DFT results

Crystal & Symmetry & Functional & Result \\
\hline
Rh$_2$P(110) with an IrO$_2$(100) overlayer & - & r2SCAN+rVV10 & interfacial work of separation 2.31 J m-2; shortest interatomic distance across the interface 1.70 angstrom; contact potential 1.33 eV \\
Mn$_2$Pd$_5$Sb & Pbam & r2SCAN & Sb 5p PDOS per atom integrated over occupied states 3.5; band center ε_5p − E$_F$ of occupied Sb states -4.77 eV \\